Calculated properties

We ran r2SCAN meta-GGA on SrCu2F8 (space group I422) (remark: has imaginary modes; without LO-TO splitting) and found that its highest phonon wavenumber at q = 0 (without LO–TO splitting) is 671 cm⁻¹. We ran r2SCAN meta-GGA on HfAl2 (space group I41/amd) and found that its average interband ε₂ between 800 and 2500 nm is 38. When CdCN2(01-12) with a TiSi2(010) (Cmcm) overlayer is calculated with r2SCAN+rVV10, the shortest nearest-neighbor distance across the interface is 2.22 Å and the interfacial dipole is 0.850 eV. We ran r2SCAN meta-GGA on Ba2AuP (space group Fm-3m) and found that its electron effective mass m* is 0.17 m0. We ran DFT-LDA on Fe5Si (space group C2/m) and found that its net magnetization is 1.46 μ_B/atom. We ran r2SCAN+U on BaMnMoO6 (space group P312) and found that its size of the Mn NMR quadrupolar coupling C_Q is 0.711 MHz, its highest Mn NQR frequency is 0.213 MHz, its principal component of the electric field gradient at the molybdenum site is 1.71 ×10²¹ V/m², its EFG asymmetry parameter η at the Mo site is 0.00, its size of the Mo NMR quadrupolar coupling C_Q is 0.910 MHz and its highest Mo NQR frequency is 0.273 MHz. We ran r2SCAN meta-GGA on CuAl3SiAs4Te (space group P1) and found that its clamped-ion permittivity ε_∞ computed with the r2SCAN functional is 10.11. When antisite zinc on the magnesium sublattice in Mg3ZnSe4 (space group P-43m) (growth conditions giving the lowest defect formation energy) is calculated with r2SCAN+rVV10 with HSE06 band edges, the E_form (E_F at midgap) is 0.02 eV. We ran r2SCAN+U+rVV10 on Na2InVBr6 (space group P1) and found that its size of the V NMR quadrupolar coupling C_Q is 8.06 MHz and its highest V NQR frequency is 1.68 MHz. When Rb3KRh2O6 (space group C2/m) is calculated with r2SCAN meta-GGA, the electron effective mass for density of states calculations is 24 m0, the effective density of states at the conduction band edge at 300 K is 3e+21 cm^-3, the energy separation to the next conduction band of the same spin is 0.60 eV, the hole mass is 47 m0, the density of states effective mass of holes is 18 m0 and the hole effective density of states (Nv) at 300 K is 1.9e+21 cm^-3. We ran r2SCAN meta-GGA on Li3Ge (space group R-3m) and found that its bulk modulus K is 34 GPa. We ran HSE06 hybrid DFT on hydrogen in an interstitial position in Ga3AlN4 (space group P-43m) and found that its transition level ε(-/+) measured from the VBM is 2.87 eV and its transition level ε(-/+) measured down from the CBM is 0.76 eV. When orthorhombic perovskite samarium orthoferrite is calculated with HSE06 hybrid DFT, the electronic contribution to the dielectric constant is 5.07, the index of refraction (n) is 2.25, the linear birefringence is 0.036, the reflectivity below the band gap is 0.148 and the electronic part of the polarisability (α_el) is 8.03 Å³ per formula unit. We ran CAM-B3LYP on In2ScAlO6 (space group C2/m) and found that its calculated lowest direct band-gap energy E_dir is 6.392 eV. We ran DFT (PBEsol) on Cs2LiIrCl6 (space group P-3m1) and found that its V/N is 26.5 Å³ per atom. When K3PuO4 (space group Cmmm) is calculated with r2SCAN+U, the absolute value of the spin moment μ_S at the Pu site (SOC included) is 2.52 μB. When RbBaBr3 (space group Pnma) is calculated with r2SCAN+rVV10, the electron effective mass for density of states calculations is 0.57 m0, the effective density of states at the conduction band edge at 300 K is 1.1e+19 cm^-3, the energy separation to the next conduction band is 0.01 eV, the hole mass is 3.2 m0, the density of states effective mass of holes is 3.0 m0 and the hole effective density of states (Nv) at 300 K is 1.3e+20 cm^-3. When a Ta5Si3 contact to Si(111), with Se segregation is calculated with r2SCAN with HSE06 band edges (remark: this method failed its lab check), the n-type Schottky barrier height is 0.30 eV and the p-type Schottky barrier height is 0.82 eV. When Ga3AlSb4 (space group P-4m2) is calculated with r2SCAN+D4, the calculated VBM–CBM gap is 0.71 eV. When Ag4Ga3Al (space group C2/m) is calculated with r2SCAN meta-GGA (remark: metallic, and in good metals electrons carry most of the heat), the K/G is 5.60, the compressional wave velocity is 3.62 km s⁻¹, the shear sound velocity is 1.38 km s⁻¹, the Debye velocity is 1.56 km s⁻¹, the Debye temperature (Θ_D) is 181 K and the κ_L,min is 0.54 W/m·K. In experiments on unstrained CoPt (phase not stated), the band gap is 0 eV (metallic, no gap). When L10 CoPt (+2% strain along the [001] axis, no transverse cell relaxation) is calculated with HSE06 hybrid DFT, the calculated VBM–CBM gap is 0.00 eV. We ran r2SCAN + SOC on holes in half-Heusler TaRuSb (remark: The undoped crystal's own electrons and holes change the coefficient by 10 μV/K or more up to 10¹⁹ per cm³ at 900 K, and the second set's often at heavier doping and lower temperature too. Those values hang on the gap, and on giving electrons and holes the same relaxation time. HSE06 gives these bands a gap of 1.27 eV) and found that its S at carrier concentration 1e+18 cm⁻³ and T = 300 K is 582 μV/K, its S at carrier concentration 1e+19 cm⁻³ and T = 300 K is 385 μV/K, its S at carrier concentration 1e+20 cm⁻³ and T = 300 K is 201 μV/K and its S at carrier concentration 1e+21 cm⁻³ and T = 300 K is 81 μV/K. When ScMg3Pd2 (space group Fd-3m) is calculated with r2SCAN meta-GGA, the principal component of the electric field gradient at the scandium site is -2.17 ×10²¹ V/m², the EFG asymmetry parameter η at the Sc site is 0.00, the size of the Sc NMR quadrupolar coupling C_Q is 11.5 MHz, the highest Sc NQR frequency is 2.47 MHz, the principal component of the electric field gradient at the magnesium site is -1.70 ×10²¹ V/m² and the EFG asymmetry parameter η at the Mg site is 0.39. We ran DFT-LDA on Y2Ir6Al (space group C2/m) (on the lattice of Y2Pt6Al) and found that its calculated VBM–CBM gap is 0.00 eV.